Computed values

With PBE, we obtain for ReNi in P-6m2 a unit cell volume (Z = 1) of 26.14 Å³ and a volume per atom of 13.07 Å³.

Calculations on Cu$_4$Ni$_5$Co in #123 with PET-OMat-S (machine-learned potential) yield a unit cell volume of 111.2 Å³ and a number of atoms in the cell of 10.

Calculations on ZrSiSe in #129 with PBEsol yield a conventional cell volume of 107.9 Å³ and a number of formula units Z of 2.

With r2SCAN, we obtain for BiBa$_3$AsS$_8$ in #156 a unit-cell volume (13 atoms) of 372.2 Å³.

Calculations on NaLiO in F-43m with PBE yield a unit cell volume (12 atoms) of 142.3 Å³ and a volume per atom of 11.86 Å³.

Calculations on CuRbTeS$_3$ in #11 with r2SCAN yield a conventional cell volume (Z = 2) of 356.3 Å³.

With HSEsol, we obtain for PdKRbI$_6$ in #82 a cell volume V of 669.1 Å³ and a number of formula units Z of 2.

Calculations on Sn$_2$TiS$_2$Te$_3$Se in #8 with r2SCAN+D3(BJ) yield a volume of the conventional unit cell of 489.7 Å³ and a number of atoms in the cell of 18.

Calculations on hexagonal ReB$_2$ in #194 with r2SCAN+D3 yield a cell volume V of 53.94 Å³, a number of atoms in the cell of 6 and a volume per atom of 8.990 Å³.

Calculations on Sr$_3$O$_5$ in #12 with r2SCAN yield a unit cell volume (16 atoms) of 238.9 Å³ and a volume per atom of 14.93 Å³.

With TPSS, we obtain for IrMoZrTi in #216 a conventional cell volume of 262.6 Å³ and a number of atoms in the cell of 16.

With r2SCAN, we obtain for PbCu$_2$Th$_2$ in #127 a cell volume of 233.8 Å³ and a number of atoms in the cell of 10.